Computed values

- MnNiP (manganese nickel phosphide) (P-62m): PET-OMat-S (machine-learned potential) cell volume V (Z = 3) 101.9 Å³, volume per atom 11.32 Å³
- TiSn2Te6 (titanium tin telluride) (P-3m1): PBE+D3(BJ) cell volume V 257.2 Å³, number of formula units Z 1
- RbCeTiSe4 (rubidium cerium titanium selenide) (P2_1/m): r2SCAN+rVV10 unit cell volume (Z = 2) 428.3 Å³
- TlMnScSe3 (R3m): r2SCAN cell volume V (hexagonal axes) 465.7 Å³, number of atoms in the cell 18
- Sc4TeS2 (Cmcm): r2SCAN unit cell volume 570.6 Å³, number of atoms in the cell 28
- Ba2CaF8 (C2/m): r2SCAN unit-cell volume 361.2 Å³, number of atoms in the cell 22, volume per atom 16.42 Å³
- Zr-Cr-Ag compound Zr2CrAg (P4/mmm): SevenNet-l3i5 (machine-learned potential) volume of the unit cell 73.97 Å³, number of formula units Z 1
- Ca2Zr3Ge4 (calcium zirconium germanide) (P4_12_12): PBEsol cell volume 751.7 Å³, number of atoms in the cell 36, volume per atom 20.88 Å³
- Sr2HfSnO6 (strontium hafnium tin oxide) (P4/mmm): MACE-MPA-0 (machine-learned potential) unit cell volume (Z = 1) 140.0 Å³
- HfNdO6Sb (P312): r2SCAN unit-cell volume 126.4 Å³, number of atoms in the cell 9
- BiGe2SbSe5 (Cm): PBEsol unit cell volume 462.9 Å³, number of formula units Z 2
- Ni-Ag-Au compound Ni8AgAu3 (P-6m2): PET-OMat-S (machine-learned potential) unit-cell volume 161.1 Å³, number of atoms in the cell 12
- CS2Sc4Se (Cmme): r2SCAN+D3(BJ)-ATM unit cell volume (32 atoms) 548.3 Å³
- L10 FeNi: LDA unit cell volume 20.93 Å³, number of atoms in the cell 2
- D022 Pd3Ta: PET-MAD-S 1.6 (machine-learned potential) unit cell volume 121.4 Å³, number of formula units Z 2, volume per atom 15.18 Å³
- Sr-Mg-Zn compound Sr2MgZn (P4/mmm): PBEsol volume of the unit cell 125.8 Å³, number of atoms in the cell 4
- CaSn2S5 (calcium tin sulfide) (Pmmn): r2SCAN+D3(BJ) cell volume (Z = 2) 428.2 Å³, volume per atom 26.76 Å³
- Mn3Co2NiGe6 (manganese cobalt nickel germanide) (Cmmm): MACE-MPA-0 (machine-learned potential) unit-cell volume 345.6 Å³, number of atoms in the cell 24
- Ba2Zr2O5 (barium zirconium oxide) (P4/mmm): r2SCAN unit cell volume (9 atoms) 146.9 Å³
- Cs2PuV3F12 (cesium plutonium vanadium fluoride) (C2/m): r2SCAN+U unit-cell volume 600.8 Å³, number of formula units Z 2
- Y3InP4 (yttrium indium phosphide) (Pm-3m): PBEsol cell volume V 175.5 Å³, number of atoms in the cell 8
- Ac2Br2Si (P-3m1): r2SCAN+rVV10 volume of the unit cell 180.3 Å³, number of atoms in the cell 5, volume per atom 36.07 Å³
- Sr2CoOsO6 (strontium cobalt osmium oxide) (I4/m): r2SCAN cell volume (Z = 2) 242.0 Å³, volume per atom 12.10 Å³
- Li2MgTl (Fm-3m): PBE volume of the conventional unit cell 311.4 Å³, number of formula units Z 4
- rock-salt MgSe (Fm-3m): MACE-MPA-0 (machine-learned potential) unit cell volume (8 atoms) 166.4 Å³
- SbSe3Tl3 (P2_13): r2SCAN+rVV10 unit cell volume (28 atoms) 843.9 Å³, volume per atom 30.14 Å³
- BiGe2SbTe5 (Cm): rev-vdW-DF2 unit cell volume 595.8 Å³, number of atoms in the cell 18, volume per atom 33.10 Å³
- cubic tin monophosphide: PET-OMAD-S (machine-learned potential) cell volume V (Z = 4) 167.3 Å³, volume per atom 20.92 Å³
- NaCa3PtO6 (R-3c): r2SCAN cell volume (hexagonal axes, Z = 6) 821.0 Å³
- HfZrMoCu (F-43m): r2SCAN unit-cell volume 282.7 Å³, number of atoms in the cell 16, volume per atom 17.67 Å³
- CdMg3S3Se (Pmm2): r2SCAN unit cell volume 193.6 Å³, number of formula units Z 1, volume per atom 24.20 Å³
- InAlMo2O8 (indium aluminum molybdenum oxide) (P-3m1): SCAN cell volume V 190.7 Å³, number of formula units Z 1